Within r2SCAN + SOC, conduction electrons in K2 S3 Ti1 (space group C2/c, no. 15) is found to have a peak τ-scaled power factor σS²/τ at room temperature of 18 ×10¹⁰ W/(m K² s), a peak τ-scaled power factor σS²/τ at 600 K of 25 ×10¹⁰ W/(m K² s) and a peak τ-scaled power factor σS²/τ at 900 K of 28 ×10¹⁰ W/(m K² s).
Mn3 Si2 V3 (space group R32, no. 155) was studied in r2SCAN, where its volume equals 12.0 A^3/atom.
Within r2SCAN with HSE06 band edges, Tb$_{Sr}$ in B6 Ba6 O18 Sr1 Zr1 (space group R-3, no. 148) (remark: further charges may be stable; 4f levels left out) is found to have a (0/+1) CTL above the VBM of 4.50 eV and a donor ionization energy (0/+1) of 1.38 eV.
Within vdW-DF-C09, Cs2MgI4 (space group I4/mmm) is found to have a volume of 44.5 A^3/atom.
Al2SbSe4 (space group P4/nnc) was studied in r2SCAN+rVV10, where its number of 3p electrons per aluminum atom in filled states equals 1.7, its number of 5s electrons per antimony atom in filled states equals 1.9, its occupied Sb 5s band centre relative to the VBM equals -7.83 eV, its number of 5p electrons per antimony atom in filled states equals 2.6, its occupied Sb 5p band centre relative to the VBM equals -2.72 eV and its number of 4p electrons per selenium atom in filled states equals 4.6.
As3 In2 Na2 (space group C2/m, no. 12) was studied in r2SCAN+rVV10, where its occupied As 4p band center relative to the Fermi level equals -3.12 eV.
Within r2SCAN, Au4 Bi1 Y1 (space group P6/mmm, no. 191) is found to have an imaginary dielectric function ε$_{2}$ (interband only) at 0.5 eV of 75, an imaginary dielectric function ε$_{2}$ (interband only) at 0.75 eV of 63, an imaginary dielectric function ε$_{2}$ (interband only) at 1 eV of 31, an imaginary dielectric function ε$_{2}$ (interband only) at 1.25 eV of 30, an imaginary dielectric function ε$_{2}$ (interband only) at 1.5 eV of 28 and an imaginary dielectric function ε$_{2}$ (interband only) at 2 eV of 17.
Within r2SCAN with HSE06 band edges, Ca on K's site in KCa4(BO3)3 (space group Ama2) (in the growth that favours it most) is found to have a formation energy at the VBM for charge state +1 of -3.51 eV.
Within r2SCAN+rVV10, Ru(0001)/YTaO$_{4}$(010) (M′-fergusonite structure) (remark: this method failed a lab check: a work of adhesion's change between two substrates) is found to have a work of separation of 0.99 J m⁻², a work of adhesion (capped at twice the metal surface energy) of 0.99 J m⁻² and an angle of contact of 134 °.
Bi1 Ce2 O2 (space group I4/mmm, no. 139) was studied in PBEsol, where its frequency of the lowest Γ-point optical mode (negative values denote imaginary frequencies) equals 73.71 1/cm.
Within r2SCAN, Mn5As4 (space group I4/m) is found to have a magnetization M of 0.00 Bohr magnetons per atom.
Within r2SCAN+rVV10, Fr2SnP2 (space group Ibam) is found to have a nearest-neighbour Sn–P distance of 2.55 Å and a nearest-neighbour Fr–P distance of 3.73 Å.
the sulvanite-type Cu$_{3}$TaTe$_{4}$(100)/cubic Ge(110) heterojunction was studied in r2SCAN+rVV10 with HSE06 band edges, where its valence band offset ΔE$_{v}$ (positive if lower in the substrate) equals -0.710 eV and its conduction band offset ΔE$_{c}$ (positive if lower in the substrate) equals 0.251 eV.
ordered Mg$_{0.75}$Hg$_{0.25}$Se$_{0.5}$Te$_{0.5}$ (space group R3m, no. 160) was studied in rSCAN, where its theoretical VBM–CBM gap equals 0.88 eV.
Within PBEsol, Ge2 Ni1 Pd2 Ru1 (space group P-4m2, no. 115) is found to have a volume of 14.1 A^3/atom.
Bi1 Mg1 O3 (space group R3, no. 146) (absolute temperature 300 K) was studied in r2SCAN, where its median MFP of heat-carrying phonons equals 56 nm, its v$_{median}$ of heat-carrying phonons equals 2.6 km/s and its median lifetime of the phonons responsible for heat conduction equals 17 ps.
BiGa$_{0.75}$Al$_{0.25}$O$_3$/NaSbO$_3$, pseudomorphic on SrTiO$_3$(001) was studied in a dielectric-dependent hybrid + SOC, where its valence band offset ΔE$_{v}$ (positive if lower in the second layer) equals 1.67 eV, its theoretical bandgap of the first layer equals 3.01 eV and its theoretical bandgap of the second layer equals 3.31 eV.
Within r2SCAN+rVV10, Br2 Ca3 Cu2 O4 (space group I4/mmm, no. 139) is found to have a conduction-band effective mass of 1.10 m_e.
Conduction electrons in As4 Hf1 Ni2 Pd2 Ti2 (space group Pm, no. 6) was studied in HSE06 + SOC, where its Seebeck coefficient (1e+18 cm⁻³ doping, 900 K) equals -2 uV/K, its Seebeck coefficient (1e+19 cm⁻³ doping, 900 K) equals -3 uV/K, its Seebeck coefficient (1e+20 cm⁻³ doping, 900 K) equals -11 uV/K and its Seebeck coefficient (1e+21 cm⁻³ doping, 900 K) equals -55 uV/K.
Within r2SCAN+rVV10, a (101)-oriented surface of Bi1 Ga1 Mg1 S4 (space group P4/nnc, no. 126) (remark: perhaps lowered by a distortion) is found to have a γ$_{surf}$ of 0.40 J m⁻².
Mg5TaO6 (space group C2/m) was studied in r2SCAN (remark: doubtful: a missing or small moment may come from starting with too little spin, or none), where its crystallographic density D$_{x}$ equals 5.570 g cm⁻³, its average nearest-neighbor distance ⟨d$_{NN}$⟩ equals 2.067 Å, its a-axis length equals 5.153 Å, its lattice constant b equals 9.500 Å, its c equals 5.164 Å and its angle β between the conventional lattice vectors a and c equals 110.0 °.
Fe2O(SO4)2·7H2O (space group P-1) was studied in r2SCAN+U+rVV10, where its E$_{hull}$ equals 0.0 meV/atom and its crystallographic density D$_{x}$ equals 2.29 g cm⁻³. In experiments on it, the density is 2.14 g/cm³ (amarantite, X-ray density from cell).
Within MS-B86bl, C2 Pd2 Pt1 (space group C2, no. 5) (-4.5% (010) biaxial strain) is found to have a N(E) within ~0.2 eV of E$_{F}$ of 0.392 states/eV per atom.
Ag8 I1 In7 Mn1 Se3 Te12 (space group P1, no. 1) was studied in r2SCAN+rVV10, where its volume equals 32.1 A^3/atom.
ordered W$_{0.75}$Mo$_{0.25}$Te$_{0.5}$Se$_{1.5}$ (space group P-6m2, no. 187) was studied in r2SCAN+rVV10 and r2SCAN, where its Frohlich constant for electrons equals 0.035, its electron polaron stabilization energy equals 1.1 meV and its electron polaron effective mass equals 0.52 m_e.
Ca2 Hg1 O3 (space group Immm, no. 71) was studied in BLYP, where its volume equals 15.0 A^3/atom.
Within r2SCAN and r2SCAN+rVV10, CaMg2BiP (space group P3m1) (remark: signs depend on the cell's orientation) is found to have a lattice contribution to the linear electro-optic coefficient r$_{33}$ of 0.86 pm/V, a lattice contribution to the linear electro-optic coefficient r$_{51}$ of 0.17 pm/V, a lattice contribution to the linear electro-optic coefficient r$_{22}$ of -0.21 pm/V and a lattice contribution to the linear electro-optic coefficient r$_{13}$ of -0.56 pm/V.
Cu6TaNbTe8 (space group P-4m2) was studied in r2SCAN+rVV10 and r2SCAN, where its hole Fröhlich coupling constant equals 0.077, its polaron binding energy E$_{p}$ (holes) equals 1.4 meV, its hole polaron effective mass equals 0.54 m_e and its average LO phonon energy equals 18 meV.
Within r2SCAN, Al1 Si2 Y3 (space group Pnma, no. 62) is found to have a maximum ρλ over the transport axes of 75.4 ×10⁻¹⁶ Ω m² and a spin polarization P of the electric current of 14 %.
LaI (space group P63/mmc) was studied in r2SCAN+rVV10, where its La RMS displacement per axis at 298 K equals 0.089 Å and its I RMS displacement per axis at 298 K equals 0.092 Å.
Within r2SCAN, La2Al3Ge (space group R-3m) is found to have a real part of the relative permittivity at 633 nm of -1.6 and an imaginary part of the relative permittivity at 633 nm of 25.
The 2p core orbital of sulfur in alpha-mercury sulfide (reference: 2H-TaS2, in space group 194) was studied in r2SCAN, where its binding energy relative to the valence band maximum equals 160.84 eV, its binding energy shift ΔE$_{B}$ equals 0.03 eV, its core-level binding energy shift due to initial-state effects equals -0.19 eV and its final-state screening contribution to the chemical shift equals 0.23 eV.